{"compound": "CuNiCr2O8", "space_group": "C2/m", "method": "r2SCAN+U", "unit-cell volume (24 atoms) [Å³]": 282.2}
{"compound": "monoclinic Cu2TcO3 (copper technetium oxide)", "space_group": "C2/m", "method": "r²SCAN", "unit-cell volume (24 atoms) [Å³]": 288.7}
{"compound": "monoclinic Br2I6Na3Pa", "space_group": "C2/m", "method": "r2SCAN+rVV10", "unit-cell volume (Z = 2) [Å³]": 926.4}
{"compound": "tetragonal Li3Pt4Ge (lithium platinum germanide)", "space_group": "I4/mmm", "method": "r²SCAN", "unit-cell volume (Z = 2) [Å³]": 206.9}
{"compound": "cubic Ag-Au-Zn compound AgAu7Zn8", "space_group": "Pm-3m", "method": "MACE-MPA-0 (machine-learned potential)", "unit-cell volume (16 atoms) [Å³]": 258.2}
{"compound": "tetragonal Rh-Au-Zn compound Rh3AuZn2", "space_group": "P4/mmm", "method": "r²SCAN", "unit-cell volume (6 atoms) [Å³]": 84.79}
{"compound": "tetragonal HfSnO4 (hafnium tin oxide)", "space_group": "P-4m2", "method": "PBE", "unit-cell volume [Å³]": 69.93, "number of formula units Z": 1, "volume per atom [Å³]": 11.65}
{"compound": "tetragonal BF5Mn", "space_group": "I-4", "method": "r2SCAN+U+rVV10", "unit-cell volume (14 atoms) [Å³]": 163.7, "volume per atom [Å³]": 11.69}
{"compound": "CsInBiH", "space_group": "P3m1", "method": "PBEsol", "unit-cell volume (Z = 1) [Å³]": 128.6, "volume per atom [Å³]": 32.15}
{"compound": "TiV3O8", "space_group": "Immm", "method": "SevenNet-0 (machine-learned potential)", "unit-cell volume (Z = 2) [Å³]": 250.7}
{"compound": "orthorhombic Cs2HgS2 (cesium mercury sulfide)", "space_group": "Pbam", "method": "r2SCAN+rVV10", "unit-cell volume (Z = 2) [Å³]": 362.9, "volume per atom [Å³]": 36.29}
{"compound": "kesterite copper zinc silicon sulfide", "method": "r²SCAN", "unit-cell volume (16 atoms) [Å³]": 286.6}